First-principles data

Compound & Symmetry & Method & Remark & Result \\
\hline
3R-MoSe2 & - & rev-vdW-DF2 & - & conventional cell volume (hexagonal axes) 184.2 Å³; number of atoms in the cell 9; volume per atom 20.46 Å³ \\
Be2CuPt & P4/mmm, No. 123 & r²SCAN & - & conventional cell volume (4 atoms) 42.40 Å³ \\
Be36V3Ta8Mg2C30 & P4/mmm, No. 123 & GGA-PBEsol & - & conventional cell volume 631.2 Å³; number of atoms in the cell 79 \\
KCuC2 & P4/mmm & SCAN & - & conventional cell volume 88.49 Å³; number of atoms in the cell 4; volume per atom 22.12 Å³ \\
Ni4RuTa & F-43m, No. 216 & HSE & doubtful & conventional cell volume 290.2 Å³; number of formula units Z 4 \\
Hf2LaNaO6 & R3, No. 146 & SevenNet-0+D3(BJ) (machine-learned potential) & - & conventional cell volume (hexagonal axes) 397.3 Å³; number of formula units Z 3; volume per atom 13.24 Å³ \\
Cu2SiSe3 & P2_1/c, No. 14 & PET-MAD-S 1.6 (machine-learned potential) & - & conventional cell volume (Z = 4) 499.0 Å³ \\
WRu3 & Pm-3m & r²SCAN & - & conventional cell volume 56.58 Å³; number of formula units Z 1; volume per atom 14.14 Å³ \\
HgSrO2 & R-3m, No. 166 & GGA-PBE & - & conventional cell volume (hexagonal axes) 251.0 Å³; number of formula units Z 3 \\
Ru2ZrSiGe & I4mm, No. 107 & HSE & - & conventional cell volume 158.5 Å³; number of atoms in the cell 10; volume per atom 15.85 Å³ \\
Al2Ga5As4Sb3 & R3m, No. 160 & GGA-PBEsol & - & conventional cell volume (hexagonal axes) 1061 Å³; number of formula units Z 3; volume per atom 25.27 Å³ \\
Sc4InGeC2 & P-6m2 & r²SCAN & - & conventional cell volume (8 atoms) 140.8 Å³; volume per atom 17.60 Å³ \\
Zr2HfO & C2/c, No. 15 & r²SCAN & - & conventional cell volume 283.2 Å³; number of atoms in the cell 16; volume per atom 17.70 Å³ \\
C2H3P & Cmc2_1, No. 36 & r²SCAN+rVV10 & - & conventional cell volume 309.5 Å³; number of formula units Z 4; volume per atom 12.90 Å³ \\
NiCo6Cu & Pm, No. 6 & GGA-PBEsol & - & conventional cell volume 83.88 Å³; number of formula units Z 1; volume per atom 10.49 Å³ \\
BiNaKRb & P6_3mc, No. 186 & DFT-LDA & - & conventional cell volume 304.0 Å³; number of atoms in the cell 8 \\
WB4 & P6_3/mmc, No. 194 & AM05 & - & conventional cell volume (Z = 2) 81.40 Å³ \\
NiSrSi2 & P2_1/m, No. 11 & r²SCAN & - & conventional cell volume 146.1 Å³; number of atoms in the cell 8 \\
Mg2LiKAs2 & P4mm, No. 99 & GGA-PBEsol & - & conventional cell volume (6 atoms) 147.9 Å³ \\
PbBeSSe & R3m, No. 160 & GGA-PBE & doubtful: it relaxed to a cell whose proportions differ from the given one's by over 8% & conventional cell volume (hexagonal axes, 12 atoms) 343.1 Å³; volume per atom 28.59 Å³ \\
PtIr & R-3m, No. 166 & MS-B86bl & - & conventional cell volume (hexagonal axes, 6 atoms) 86.54 Å³; volume per atom 14.42 Å³ \\
HfMg2Sc2 & I4/mmm, No. 139 & r²SCAN & - & conventional cell volume 231.6 Å³; number of atoms in the cell 10 \\
Al2Zn3Y & Cmmm, No. 65 & PET-OMat-S (machine-learned potential) & - & conventional cell volume (Z = 2) 214.4 Å³ \\
Rh3CoY4 & P4/mmm, No. 123 & r²SCAN & - & conventional cell volume 158.9 Å³; number of atoms in the cell 8 \\